Simulation summary

When F13Fe3Zr (R-3m) is calculated with r2SCAN, the unit-cell volume (hexagonal axes) is 1550 Å³, the number of formula units Z is 6 and the volume per atom is 15.20 Å³.
We ran PBEsol on In4Al2N3P3 (P3m1) and found that its unit-cell volume is 220.6 Å³ and its number of formula units Z is 1.
When IK (Fm-3m) is calculated with r2SCAN0, the unit-cell volume is 356.4 Å³, the number of atoms in the cell is 8 and the volume per atom is 44.55 Å³.
We ran LDA on O6Si2Sn (C2) and found that its unit-cell volume (18 atoms) is 241.7 Å³.
When PtSi3Y (I4mm) is calculated with r2SCAN, the unit-cell volume (Z = 2) is 172.8 Å³.
When HgSe4Zn3 (Pmn21) is calculated with r2SCAN+rVV10, the unit-cell volume is 382.2 Å³ and the number of formula units Z is 2.
We ran PBE+U on Cr3F6NaO2 (P21/c) and found that its unit-cell volume is 281.8 Å³ and its number of atoms in the cell is 24.
When Se4VY (I41/a) is calculated with PET-OMAD-S (machine-learned potential), the unit-cell volume is 577.8 Å³ and the number of formula units Z is 4.